First-principles data

| compound | space group | case | method | result |
|---|---|---|---|---|
| Ga$_2$BiSe$_4$ | P4/nnc, tetragonal | 600 K | r2SCAN+rVV10 | lattice thermal conductivity 1.5 W/(m K); isotopically pure lattice thermal conductivity 1.5 W/(m K); lattice thermal conductivity in 100 nm grains 1.1 W/(m K); lattice thermal diffusivity 1.0 mm²/s; isochoric heat capacity 1.52 MJ/(m³ K); heat capacity weighted anharmonic linewidth percent of frequency 3.0 |
| Sr$_3$Ga$_3$Ge$_2$NbO$_{14}$ | P321, trigonal | electrons as charge carriers | r2SCAN+SOC | highest power factor over relaxation time (300 K) 6.4 ×10¹⁰ W/(m K² s); highest power factor over relaxation time (600 K) 14 ×10¹⁰ W/(m K² s); highest power factor over relaxation time (900 K) 18 ×10¹⁰ W/(m K² s) |
| RhZr$_2$Ge$_2$ | C2/m, monoclinic | - | r2SCAN | states at the Fermi level per eV per atom of its element (Zr 4d) 0.62; states at the Fermi level per eV per atom of its element (Rh 4d) 0.47; states at the Fermi level per eV per atom of its element (Ge 4s) 0.008; states at the Fermi level per eV per atom of its element (Ge 4p) 0.14 |
| ZnCu$_2$Y$_2$ | Immm, orthorhombic | - | r2SCAN | colour CIELAB (L*) 85; colour CIELAB (a*) -3; colour CIELAB (b*) 14; colour CIELAB (C*) 14 |